Calculated properties

With r2SCAN, we obtain for rhombohedral LiAsF₆ in R3̄, rhombohedral a volume of the conventional unit cell (hexagonal axes, 24 atoms) of 276.7 Å³ and a volume per atom of 11.53 Å³.
With PBE, we obtain for hexagonal AlZr in P6̄m2, hexagonal a volume of the conventional unit cell of 40.20 Å³ and a number of atoms in the cell of 2.
With HSE06, we obtain for orthorhombic InAl₃N₄ in Pmm2, orthorhombic a volume of the conventional unit cell (8 atoms) of 91.89 Å³.
With PBEsol, we obtain for rhombohedral LaCuO₃ a volume of the conventional unit cell (hexagonal axes) of 338.2 Å³ and a number of formula units Z of 6.
With PBE, we obtain for orthorhombic Li₂Al in Cmcm, orthorhombic a volume of the conventional unit cell (12 atoms) of 197.2 Å³ and a volume per atom of 16.43 Å³.
With r2SCAN, we obtain for orthorhombic In₅P₃SO₂ in Pmm2, orthorhombic a volume of the conventional unit cell of 270.7 Å³, a number of formula units Z of 1 and a volume per atom of 24.61 Å³.
With PBEsol, we obtain for rhombohedral BiCu₃S₃ in R3̄, rhombohedral a volume of the conventional unit cell (hexagonal axes) of 754.2 Å³ and a number of formula units Z of 6.
Calculations on K7WMo7O24 in R3m with r2SCAN yield a volume of the conventional unit cell (hexagonal axes, 117 atoms) of 1426 Å³.
Calculations on Co7NiSi16 in Fm-3m with r2SCAN yield a volume of the conventional unit cell of 1204 Å³ and a number of formula units Z of 4.
Calculations on NaLiCa2Tl2Sn2 in P-4m2 with PBEsol yield a volume of the conventional unit cell of 205.5 Å³ and a number of atoms in the cell of 8.
Calculations on orthorhombic Ni₈Pt in Immm, orthorhombic with r2SCAN yield a volume of the conventional unit cell (18 atoms) of 201.6 Å³.
Calculations on tetragonal Cs₂Au₂Sn in I4̄2d, tetragonal with r2SCAN yield a volume of the conventional unit cell (20 atoms) of 754.2 Å³ and a volume per atom of 37.71 Å³.
Calculations on SnGe in P63mc with GFN1-xTB (tight binding) yield a volume of the conventional unit cell of 113.1 Å³, a number of formula units Z of 2 and a volume per atom of 28.26 Å³.
Calculations on rhombohedral InBN₂ in R3m, rhombohedral with PET-OMAD-S (machine-learned potential) yield a volume of the conventional unit cell (hexagonal axes, 12 atoms) of 125.6 Å³ and a volume per atom of 10.46 Å³.
With r2SCAN, we obtain for hexagonal WTaSi₂ in P6̄m2, hexagonal a volume of the conventional unit cell of 61.57 Å³ and a number of formula units Z of 1.
Calculations on Pb2Ge7Si in Cm with MACE-MPA-0 (machine-learned potential) yield a volume of the conventional unit cell of 522.3 Å³ and a number of atoms in the cell of 20.
With HSE06, we obtain for hexagonal ScAuZn in P6̄2m, hexagonal a volume of the conventional unit cell of 163.6 Å³, a number of atoms in the cell of 9 and a volume per atom of 18.18 Å³.
Calculations on rhombohedral Pd₃Se₈ in R3̄, rhombohedral with r2SCAN yield a volume of the conventional unit cell (hexagonal axes, Z = 3) of 710.5 Å³.
With SevenNet-0 (machine-learned potential), we obtain for tetragonal BaTi₂SnO₆ in P4/mmm, tetragonal a volume of the conventional unit cell of 127.4 Å³ and a number of formula units Z of 1.
With PBE, we obtain for LaTaO4 in P-4m2 a volume of the conventional unit cell (Z = 1) of 76.74 Å³.
With r2SCAN, we obtain for tetragonal AlTiNbO₆ in I4, tetragonal a volume of the conventional unit cell of 920.9 Å³ and a number of atoms in the cell of 72.
With r2SCAN, we obtain for tetragonal Sn₂Mg₂S₃Te in P4mm, tetragonal a volume of the conventional unit cell of 205.4 Å³, a number of formula units Z of 1 and a volume per atom of 25.68 Å³.
Calculations on Nb36Ga17GeC18 in P-6m2 with r2SCAN yield a volume of the conventional unit cell of 1040 Å³ and a number of formula units Z of 1.
With GFN1-xTB (tight binding), we obtain for rhombohedral GaAl₃As₄ in R3m, rhombohedral a volume of the conventional unit cell (hexagonal axes) of 534.1 Å³ and a number of formula units Z of 3.
With LDA, we obtain for half-Heusler TaRhSn a volume of the conventional unit cell (12 atoms) of 224.6 Å³.
Calculations on orthorhombic PtSn₂ in Pnnm, orthorhombic with r²SCAN+D3(BJ)+SOC yield a volume of the conventional unit cell (Z = 2) of 137.0 Å³.
Calculations on tetragonal WPt in P4/nmm, tetragonal with PET-OMat-S (machine-learned potential) yield a volume of the conventional unit cell of 63.17 Å³, a number of atoms in the cell of 4 and a volume per atom of 15.79 Å³.
Calculations on cubic VFeSb with PET-OMat-S (machine-learned potential) yield a volume of the conventional unit cell of 193.9 Å³ and a number of atoms in the cell of 12.
Calculations on orthorhombic GdAu₂ZnAl in Cmme, orthorhombic with PBE+U yield a volume of the conventional unit cell (20 atoms) of 403.6 Å³.
Calculations on tetragonal Dy₂SiTe in I4₁/amd, tetragonal with r2SCAN yield a volume of the conventional unit cell (Z = 4) of 435.4 Å³.
With r2SCAN, we obtain for CaMgSn2O6 in Imm2 a volume of the conventional unit cell of 238.6 Å³ and a number of atoms in the cell of 20.
Calculations on trigonal Sn₂GeSi₅ in P3m1, trigonal with SCAN yield a volume of the conventional unit cell (8 atoms) of 190.5 Å³ and a volume per atom of 23.81 Å³.